First-principles data

1. monoclinic Cs3LaBi2S6 [C2/m]: r2SCAN+rVV10 absolute value of the nuclear quadrupole coupling constant of bismuth 10.2 MHz, position of the highest-frequency peak in the bismuth NQR spectrum 1.69 MHz
2. Na(110) (Im-3m)/W2C(010) (Pbcn) interface, lattice match 3: r2SCAN+rVV10 interface separation energy 1.96 J/m2, shortest nearest-neighbor distance across the interface 2.55 Å
3. monoclinic CoGaNbS4 [Pc]: r2SCAN+rVV10 magnetic moment per atom 0.00 Bohr magnetons per atom
4. monoclinic C4H6CuN8 [P21/c]: r2SCAN+rVV10 asymptotic Curie temperature 0.089 K
5. cubic CoAl12 [Im-3]: r²SCAN N(E_F) 0.40 per eV per atom
6. Mo(110) on C-terminated WC(0001) (tungsten carbide structure): r2SCAN+rVV10 work of interfacial separation per unit area 8.35 J/m2, work of adhesion (capped at twice the metal surface energy) 6.74 J/m2, contact angle 0 degrees, interfacial spacing d 1.43 Å
7. orthorhombic Sr4PCl5 [Immm]: r2SCAN+rVV10 m_e*[100] 0.31 m_e, m_e* along b 0.42 m_e, electron effective mass along the c axis 6.2 m_e
8. triclinic C12H12ClNO2S3 [P-1]: r2SCAN+rVV10 EFG V_zz (N) -4.79 ×10²¹ V/m², nitrogen electric field gradient (EFG) asymmetry parameter 0.63, absolute value of the nuclear quadrupole coupling constant of nitrogen 2.37 MHz, position of the highest-frequency peak in the nitrogen NQR spectrum 2.15 MHz, EFG V_zz (Cl) 34.3 ×10²¹ V/m², chlorine electric field gradient (EFG) asymmetry parameter 0.15
9. orthorhombic ordered CdSe0.75S0.25(110) surface [Pmn21]: r²SCAN surface energy γ 0.34 J/m2
10. orthorhombic FrRbAs3 [Fmmm]: r2SCAN+rVV10 V/N 37.7 Å3/atom
11. tetragonal ordered InAs0.5P0.5(110) surface [I-42d]: r²SCAN E_vac − E_VBM 5.26 eV
12. FeGa [Pm-3m]: PBEsol θ_D from the mean sound velocity 469.7 K
13. LaH2Br [R-3m], +2.25% shear strain between [11-20] and [0001]: TASK hole eff. mass (directional harmonic avg.) 0.585 m_e
14. triclinic Bi3MgZn2O8 [P-1]: r²SCAN density of states at the Fermi energy including spin-orbit interaction 0.20 per eV per atom
15. tetragonal Y5Al3C4(210) surface [P4/mbm], outermost layer Al (out of AlC), subsurface Y2Al (out of Y3Al), C (out of AlC) and C: r²SCAN E_vac − E_F 3.57 eV
16. orthorhombic Au4In3Sn [Pmm2]: r²SCAN Au 5d partial density of states at the Fermi level per eV per Au atom 0.070, In 5s partial density of states at the Fermi level per eV per In atom 0.11, In 5p partial density of states at the Fermi level per eV per In atom 0.31, Sn 5s partial density of states at the Fermi level per eV per Sn atom 0.086, Sn 5p partial density of states at the Fermi level per eV per Sn atom 0.43